First-principles data

formula & symmetry & case & theory & remark & result \\
\hline
tetragonal Ca$_{8}$Zn$_{3}$CoSi$_{8}$O$_{28}$ & P-4 & - & r2SCAN+U & - & O 2p orbital occupancy per atom 5.2; band center ε_2p − E$_{VBM}$ of occupied O states -3.52 eV \\
tetragonal La$_{3}$RuPt$_{2}$ & P4/mmm & - & DFT-r2SCAN & - & spectral reflectance R(λ) at 450 nm 49 %; spectral reflectance R(λ) at 550 nm 57 %; spectral reflectance R(λ) at 633 nm 54 %; spectral reflectance R(λ) at 650 nm 54 % \\
hexagonal Ti$_{2}$Zn & P-62m & - & PET-OMat-S (machine-learned potential) & doubtful: the cell is unstable against strain in DFT & c$_{44}$ 38.91 GPa; Poisson's ratio (Voigt–Reuss–Hill average) 0.388; longitudinal sound speed in the polycrystalline material 4.862 km s⁻¹; polycrystalline transverse sound velocity 2.077 km s⁻¹; elastic Debye temperature θ$_{D}$ 275.6 K \\
rhombohedral SrIrCuGa & R3m & - & DFT-r2SCAN & - & calculated fundamental gap including spin–orbit effects 0.00 eV \\
cubic Tm$_{5}$Mg$_{24}$ & I-43m & - & DFT-r2SCAN & - & bulk modulus B$_{0}$ 43 GPa \\
trigonal FrGdMo$_{2}$O$_{8}$ & P-3m1 & - & r2SCAN+U & - & local magnetic moment on Gd 6.85 μB \\
tetragonal CaSnO$_{2}$S & P4mm & (100) face, terminated by CaO over SnOS, from the bulk band edges & DFT-r2SCAN & - & conduction band minimum below the vacuum level 3.01 eV \\
Ca2ScMoO6 & P21/c & - & r2SCAN+U & - & mean atomic volume 12.1 Å³/atom \\
tetragonal Ti$_{12}$NiZn$_{3}$ & P4/mmm & - & DFT-r2SCAN & - & local magnetic moment on Ni 0.39 μB \\
AlB2-type titanium diboride & - & Cr on the Ti site, with 12.5% chromium & TPSS & - & electronic DOS in a window of about ±0.4 eV centered on the Fermi energy 0.238 states/eV per atom; electron spin polarization in an energy window around E$_{F}$ 15.36 %; cell spin magnetic moment 1.126 μB; maximum atom-resolved spin moment 1.188 μB \\
orthorhombic Ca$_{2}$GeN$_{2}$ & Cmce & - & DFT-r2SCAN & - & average volume of calcium atoms by Bader partitioning 12.5 Å^3; average volume of germanium atoms by Bader partitioning 18.5 Å^3; average volume of nitrogen atoms by Bader partitioning 17.5 Å^3 \\
tetragonal Tl$_{2}$HgSiSe$_{4}$ & I-42m & - & r2SCAN+rVV10 & - & bulk modulus B$_{0}$ 33 GPa \\
tetragonal Ti$_{2}$Mn$_{2}$RhIrSi$_{2}$ & P-4m2 & - & DFT-r2SCAN & - & cohesive energy with SOC 5.31 eV atom⁻¹ \\
triclinic CuMg$_{2}$(PO$_{4}$)$_{2}$ & P-1 & T = 300 K & DFT-r2SCAN & - & lattice thermal conductivity along the a axis within a single 100 nm grain 9.5 W m⁻¹ K⁻¹; κ$_{L}$ along b in a single 100 nm grain 7.5 W m⁻¹ K⁻¹; c-axis lattice thermal conductivity of a single 100 nm grain 6.9 W m⁻¹ K⁻¹ \\
Sn3MoF9 & Cc & - & r2SCAN+U & - & elastic stiffness constant C$_{11}$ 39.4 GPa; elastic stiffness constant C$_{12}$ 11.1 GPa; elastic stiffness constant C$_{13}$ 14.2 GPa; elastic stiffness constant C$_{22}$ 24.8 GPa; elastic stiffness constant C$_{23}$ 1.8 GPa; elastic stiffness constant C$_{33}$ 24.3 GPa \\
orthorhombic CaYNi$_{2}$In$_{4}$ & Amm2 & - & DFT-r2SCAN & metallic, and in good metals electrons carry most of the heat & bulk-to-shear modulus ratio 1.91; speed of longitudinal sound waves 4.31 km s⁻¹; transverse wave speed c$_{T}$ 2.39 km s⁻¹; Debye velocity 2.66 km s⁻¹; Debye temperature 288 K; κ$_{min}$ 0.67 W m⁻¹ K⁻¹ \\
monoclinic Cs$_{5}$RbZnCoO$_{5}$ & Cm & - & r2SCAN+U+rVV10 & - & mean atomic volume 24.7 Å³/atom \\
rhombohedral Zn$_{3}$In$_{2}$Te$_{6}$ & R3 & n-type carriers & HSE06 with spin–orbit coupling & - & Seebeck coefficient at 600 K and a carrier concentration of 1e+18 cm⁻³ -364 μV/K; Seebeck coefficient at 600 K and a carrier concentration of 1e+19 cm⁻³ -190 μV/K; Seebeck coefficient at 600 K and a carrier concentration of 1e+20 cm⁻³ -133 μV/K; Seebeck coefficient at 600 K and a carrier concentration of 1e+21 cm⁻³ -81 μV/K \\
monoclinic Au$_{6}$ZnSb & C2/m & - & DFT-r2SCAN & - & ΔH$_{f}$ -0.01 eV atom⁻¹ \\
cubic WFeGe & F-43m & - & DFT-HSE06 & - & calculated electronic band gap 0.83 eV \\
monoclinic Ba$_{2}$Ca$_{2}$Ag$_{4}$As$_{3}$P & Cm & - & HISS+SOC & - & calculated electronic band gap 0.73 eV \\
monoclinic La$_{7}$Rh$_{4}$Pd & Cm & - & DFT-r2SCAN & - & DOS(E$_{F}$) 0.70 per eV per atom \\
alpha-V2O5 & Pmmn & - & r2SCAN+rVV10 & - & bulk-to-shear modulus ratio 1.99; speed of longitudinal sound waves 6.15 km s⁻¹; transverse wave speed c$_{T}$ 3.37 km s⁻¹; Debye velocity 3.76 km s⁻¹; Debye temperature 485 K; κ$_{min}$ 1.3 W m⁻¹ K⁻¹ \\
monoclinic cerium niobate & - & (110) face, terminated by CeO over O & r2SCAN+U & - & surface energy σ 1.05 J/m2 \\